Simulation summary

1. Cs4Ag3CuF12 (space group Im-3m): HSE computed band-gap energy 0.00 eV